Calculations on interstitial O in In2TiO5 [Pnma] with r²SCAN with HSE06 band edges yield a zero-phonon energy for electron capture at a centre of charge -1 of 1.85 eV, a reorganisation energy λ for electron capture by a centre of charge -1 of 1.31 eV, an average phonon energy ⟨ħω⟩ for electron trapping at a defect of charge -1 of 61 meV, a lower-bound estimate of the Huang–Rhys parameter S for electron trapping in charge state -1 of 21.6 and a classical barrier for nonradiative electron capture in the -1 charge state of 0.05 eV.
With r²SCAN with HSE06 band edges, we obtain for Ge-site N in orthorhombic Ca2Ge an E_ZPL (hole capture, initial charge 0) of 0.44 eV, a relaxation energy for hole capture in charge state 0 of 0.27 eV, an average vibrational quantum for hole capture by a center of charge 0 of 30 meV, a lower limit of the Huang-Rhys parameter for hole capture at q = 0 of 9.2 and a crossing-point barrier for nonradiative multiphonon hole capture by the center in charge state 0 of 0.03 eV.
Calculations on antisite In on the Sr sublattice in monoclinic double perovskite Sr2InNbO6 with r²SCAN with HSE06 band edges yield an E_ZPL (hole capture, initial charge -1) of 3.25 eV, a relaxation energy for hole capture in charge state -1 of 1.14 eV, an average vibrational quantum for hole capture by a center of charge -1 of 43 meV, a lower limit of the Huang-Rhys parameter for hole capture at q = -1 of 26.3, a crossing-point barrier for nonradiative multiphonon hole capture by the center in charge state -1 of 0.98 eV and a vertical emission energy for radiative hole capture by the -1 state of 2.11 eV.
With r²SCAN with HSE06 band edges, we obtain for Al-site Mg in rhombohedral ZnAl10O16 [R3m] (site 3a: 0 0 0.62) (remark: further charges may be stable) a zero-phonon energy for electron capture at a centre of charge 0 of 5.11 eV, a reorganisation energy λ for electron capture by a centre of charge 0 of 1.33 eV, an average phonon energy ⟨ħω⟩ for electron trapping at a defect of charge 0 of 77 meV, a lower-bound estimate of the Huang–Rhys parameter S for electron trapping in charge state 0 of 17.4, a classical barrier for nonradiative electron capture in the 0 charge state of 2.68 eV and a luminescence band maximum for radiative capture of an electron by the defect with charge 0 of 3.78 eV.
With r²SCAN with HSE06 band edges, we obtain for Ti on Sm's site in Sm2Ti2O5S2 [I4/mmm] (remark: further charges may be stable) an E_ZPL (hole capture, initial charge 0) of 1.56 eV, a relaxation energy for hole capture in charge state 0 of 0.46 eV, an average vibrational quantum for hole capture by a center of charge 0 of 56 meV, a lower limit of the Huang-Rhys parameter for hole capture at q = 0 of 8.2, a crossing-point barrier for nonradiative multiphonon hole capture by the center in charge state 0 of 0.65 eV and a vertical emission energy for radiative hole capture by the 0 state of 1.09 eV.
With r²SCAN+rVV10 with HSE06 band edges, we obtain for Se on Cd's site in CdZnSe2 [P3m1] (remark: further charges may be stable) a zero-phonon energy for electron capture at a centre of charge +1 of 1.22 eV, a reorganisation energy λ for electron capture by a centre of charge +1 of 0.49 eV, an average phonon energy ⟨ħω⟩ for electron trapping at a defect of charge +1 of 21 meV, a lower-bound estimate of the Huang–Rhys parameter S for electron trapping in charge state +1 of 23.2, a classical barrier for nonradiative electron capture in the +1 charge state of 0.28 eV and a luminescence band maximum for radiative capture of an electron by the defect with charge +1 of 0.74 eV.
With r²SCAN with HSE06 band edges, we obtain for an O vacancy in tetragonal LiScO2 [I4_1/amd] (remark: further charges may be stable) an E_ZPL (hole capture, initial charge +1) of 3.24 eV, an average vibrational quantum for hole capture by a center of charge +1 of 61 meV and a vertical emission energy for radiative hole capture by the +1 state of 2.05 eV.
Calculations on Ba-site K in monoclinic Ba2GeO4 [P2_1/c] (Wyckoff position 4e at (0.32, 0.66, 0.58)) with r²SCAN with HSE06 band edges yield a zero-phonon energy for electron capture at a centre of charge 0 of 4.54 eV, a reorganisation energy λ for electron capture by a centre of charge 0 of 1.41 eV, an average phonon energy ⟨ħω⟩ for electron trapping at a defect of charge 0 of 47 meV, a lower-bound estimate of the Huang–Rhys parameter S for electron trapping in charge state 0 of 30.1, a classical barrier for nonradiative electron capture in the 0 charge state of 1.73 eV and a luminescence band maximum for radiative capture of an electron by the defect with charge 0 of 3.13 eV.
Calculations on a native Te interstitial in monoclinic CdZn2Te3 [Cc] with r²SCAN+rVV10 with HSE06 band edges yield a zero-phonon energy for electron capture at a centre of charge +1 of 1.65 eV, a reorganisation energy λ for electron capture by a centre of charge +1 of 0.20 eV, an average phonon energy ⟨ħω⟩ for electron trapping at a defect of charge +1 of 18 meV, a lower-bound estimate of the Huang–Rhys parameter S for electron trapping in charge state +1 of 11.1, a classical barrier for nonradiative electron capture in the +1 charge state of 2.70 eV and a luminescence band maximum for radiative capture of an electron by the defect with charge +1 of 1.45 eV.
Calculations on Bi vacancy in Bi2GeS4 [R-3m] with r²SCAN+rVV10 with HSE06 band edges (remark: further charges may be stable; By its imaginary polar vibration the perfect crystal would distort at 0 K, and these numbers are for the undistorted form) yield a zero-phonon energy for electron capture at a centre of charge +3 of 0.82 eV and a classical barrier for nonradiative electron capture in the +3 charge state of 0.05 eV.
With r²SCAN with HSE06 band edges, we obtain for Nd-site Mg in orthorhombic BaNdGaO4 [P2_12_12_1] (remark: further charges may be stable) a zero-phonon energy for electron capture at a centre of charge 0 of 4.37 eV, a reorganisation energy λ for electron capture by a centre of charge 0 of 1.40 eV, an average phonon energy ⟨ħω⟩ for electron trapping at a defect of charge 0 of 50 meV, a lower-bound estimate of the Huang–Rhys parameter S for electron trapping in charge state 0 of 27.8, a classical barrier for nonradiative electron capture in the 0 charge state of 1.57 eV and a luminescence band maximum for radiative capture of an electron by the defect with charge 0 of 2.97 eV.
With r²SCAN with HSE06 band edges, we obtain for Er on Na's site in KNaSmTaO5 [P4/nmm] (remark: further charges may be stable) an E_ZPL (hole capture, initial charge +1) of 4.14 eV, an average vibrational quantum for hole capture by a center of charge +1 of 55 meV and a vertical emission energy for radiative hole capture by the +1 state of 2.96 eV.